First-principles data

crystal & space group & method & result \\
\hline
rhombohedral CIN & R3m & r²SCAN+D3(BJ) & unit cell volume (hexagonal axes) 230.9 Å³; number of atoms in the cell 9 \\
trigonal In₄Sb₂S₃ & P3̄m1 & HSE06+D3(BJ) & volume of the conventional unit cell (Z = 1) 213.1 Å³ \\